r2SCAN+rVV10 run on Zn4TlAs3 (P4/mmm) finished: volume of the unit cell = 168.2 Å³, number of atoms in the cell = 8
PET-OMat-S (machine-learned potential) run on Cs2CaMgSb2 (P-4m2) finished: unit cell volume = 243.6 Å³, number of atoms in the cell = 6
PBE+U run on CsFeTiO4 (Imm2) finished: unit-cell volume = 576.5 Å³, number of atoms in the cell = 28
r2SCAN run on YC6 (Pm-3m) finished: unit cell volume = 66.84 Å³, number of formula units Z = 1, volume per atom = 9.549 Å³